First-principles data

crystal & space group & method & result \\
\hline
V2AlB6 & R-3m & r²SCAN & unit cell volume (hexagonal axes) 217.6 Å³; number of atoms in the cell 27; volume per atom 8.060 Å³ \\
Pa2InSb3 & P-4m2 & r2SCAN+rVV10 & unit cell volume 160.8 Å³; number of atoms in the cell 6 \\